| Crystal | Space group | Method | Number of electrons in occupied 5p states per Ba atom | Occupied Ba 5p band centre relative to E<sub>F</sub> [eV] | Number of electrons in occupied 4d states per Nb atom | Occupied Nb 4d band centre relative to E<sub>F</sub> [eV] | Number of electrons in occupied 2p states per O atom | Occupied O 2p band centre relative to E<sub>F</sub> [eV] |
|---|---|---|---|---|---|---|---|---|
| Ba<sub>5</sub>Ca<sub>2</sub>Nb<sub>3</sub>O<sub>15</sub> | #87 | DFT-r2SCAN | 5.9 | -10.61 | 2.6 | -3.15 | 5.1 | -1.68 |